Simulation summary

crystal	symmetry	case	theory	result
Ge₃Ru₂Sc₃	No. 63	-	r2SCAN meta-GGA	mean Bader basin volume (Sc) 11.7 Å³; mean Bader basin volume (Ru) 21.6 Å³; mean Bader basin volume (Ge) 21.0 Å³
Ge₃Zr	-	(001)-cut slab, ~10 Å thick, outermost Zr replaced by Hf	DFT (PBEsol)	mean distance to the nearest neighbour 2.573 Å; height between the outermost atoms 7.834 Å; distance from a replaced site to the nearest atom of the rest of the film 2.711 Å
Zr5Ge4	P41212	-	r2SCAN meta-GGA	elastic constant (C11) 244 GPa; elastic constant (C12) 77.8 GPa; elastic constant (C13) 75.1 GPa; elastic constant (C33) 245 GPa; elastic constant (C44) 66.9 GPa; elastic constant (C66) 90.2 GPa
Ge₄Ni₂TiZr	No. 99	-	HISS	calculated band gap 0.0 eV
LaInS3	Pnma	interstitial S, in the growth that favours it most	r²SCAN with HSE06 band edges	formation energy with Fermi level in mid gap 1.94 eV
Sc3MnPd12	P4/mmm	-	r2SCAN meta-GGA	mean Bader charge (Sc) 1.66 e; mean Bader charge (Mn) 0.96 e; mean Bader charge (Pd) -0.50 e
CrLiO₁₄P₄V	No. 1	-	r²SCAN+U	effective density of valence states at 300 K 5.3e+20 per cm³; distance to the next valence band of its spin 0.16 eV; distance to the valence top of the other spin 0.87 eV
HoPt₂Si₂	No. 129	-	r2SCAN meta-GGA	elastic constant (C11) 239 GPa; elastic constant (C12) 101 GPa; elastic constant (C13) 155 GPa; elastic constant (C33) 246 GPa; elastic constant (C44) 65.2 GPa; elastic constant (C66) 5.4 GPa